{"compound": "InGa2Sb3N6", "space_group": "Amm2, no. 38", "method": "TPSS", "DOS within ~0.4 eV of E_F [states/eV per atom]": 0.164}
{"compound": "YZrP", "space_group": "Fmmm, no. 69", "method": "PBEsol", "DOS within ~0.4 eV of E_F [states/eV per atom]": 0.771, "Γ-point frequency of the computational cell's topmost phonon branch [cm-1]": 291.0}
{"compound": "Ni9GaGe2", "space_group": "I4/mmm, no. 139", "system": "ordered I4/mmm structure with 56% unlike-atom pairs", "method": "r2SCAN", "DOS within ~0.4 eV of E_F [states/eV per atom]": 0.625, "spin polarization near E_F [%]": -32.49, "highest spin magnetic moment among all atomic sites [μB]": 0.220, "configurational energy (P4/mmm ordering taken as zero) [meV/atom]": -0.014}
{"compound": "Y8CSe3S4", "space_group": "R-3m", "system": "neutral S-on-Se antisite, 32-atom cell", "method": "HSE06", "DOS within ~0.4 eV of E_F [states/eV per atom]": 0.300}
{"compound": "TaIrSi", "space_group": "P2_1/m, no. 11", "method": "HSE12s", "DOS within ~0.4 eV of E_F [states/eV per atom]": 0.260}
{"compound": "Au8CdCu5Zn2", "space_group": "P-1, no. 2", "system": "pair in the middle configuration", "method": "HSE06", "DOS within ~0.4 eV of E_F [states/eV per atom]": 0.247}
{"compound": "Ta2NbWC3", "space_group": "R3m", "system": "neutral W-on-Ta antisite (3-fold site), 28-atom cell", "method": "MS-B86bl", "DOS within ~0.4 eV of E_F [states/eV per atom]": 0.369}
{"compound": "D0c Pt3Al", "system": "substitutional nickel impurity at the aluminum site, 25% Ni-doped", "method": "LDA", "DOS within ~0.4 eV of E_F [states/eV per atom]": 0.915, "spin polarization near E_F [%]": -9.26, "net spin magnetization integrated over the cell [μB]": 0.810, "highest spin magnetic moment among all atomic sites [μB]": 0.466}
{"compound": "HfTi4S4Se6", "space_group": "P3m1, no. 156", "system": "uniaxially strained by -3.6% along [1-100], zero transverse strain", "method": "r2SCAN+rVV10", "DOS within ~0.4 eV of E_F [states/eV per atom]": 0.272}
{"compound": "TaWS3Se", "space_group": "Cm, no. 8", "system": "substitutional antimony impurity at the tantalum site, 16.7% Sb-doped", "method": "vdW-DF3-opt1", "DOS within ~0.4 eV of E_F [states/eV per atom]": 0.349}
{"compound": "PtPd3Al3Ge", "space_group": "R3, no. 146", "system": "substitutional lithium impurity at the palladium site, 1 out of 12", "method": "HSE06", "DOS within ~0.4 eV of E_F [states/eV per atom]": 0.229}
{"compound": "Sc3Co2PdAg3Zn3", "space_group": "Imm2, no. 44", "method": "r2SCAN", "DOS within ~0.4 eV of E_F [states/eV per atom]": 0.487, "spin polarization near E_F [%]": 2.71, "Γ-point frequency of the computational cell's topmost phonon branch [cm-1]": 244.6, "highest spin magnetic moment among all atomic sites [μB]": 1.669, "ScPdAgZn–ScCoAgZn mixing energy (F-43m endmembers as reference) [meV/atom]": 0.454}